DFT results

compound & space group & method & result \\
\hline
monoclinic Li₂TiCrSe₄ & P2/m, #10 & DFT-PBEsol & calculated energy gap 0.00 eV \\
tetragonal MgMnInO₄ & P4₁22, #91 & r²SCAN+U & size of the Mn NMR quadrupolar coupling CQ 36.1 MHz; maximum manganese nuclear quadrupole resonance (NQR) frequency 10.8 MHz; principal EFG component Vzz at the In site 8.90 ×10²¹ V/m²; asymmetry parameter η of the In EFG tensor 0.94; size of the In NMR quadrupolar coupling CQ 166 MHz; maximum indium nuclear quadrupole resonance (NQR) frequency 25.6 MHz \\
Ca2MgNSb & P4/mmm & DFT-HSE06 & V/N 20.7 Å3/atom \\
tetragonal FeGeSbO₆ & P4₂nm, #102 & r²SCAN+U shifted to the HSE06 gap & refractive index n (λ → ∞) 2.05; clamped-ion dielectric permittivity ε(∞) 4.18; n(589 nm) 2.10; birefringence in the long-wavelength limit 0.102; Δn(589 nm) 0.106; Abbe number 24 \\